Calculated properties

PET-OMAD-S (machine-learned potential) gives MgGeAs2 [I-42d] a unit-cell volume (16 atoms) of 394.2 Å³.
r2SCAN predicts that Ga3PAsN [Imm2] has a unit cell volume of 211.5 Å³ and a number of atoms in the cell of 12.
r2SCAN+D3(BJ) gives As2 O3 [C2] a unit cell volume (10 atoms) of 167.1 Å³.
r2SCAN predicts that lanthanum gold germanide (LaAu2Ge3) [I4/mmm] has a conventional cell volume (Z = 4) of 507.6 Å³.